First-principles data

Cu1 Ge4 O12 Tb2 [P$\bar{1}$] | r2SCAN+U | site moments without 4f moments (Cu) 0.74 μB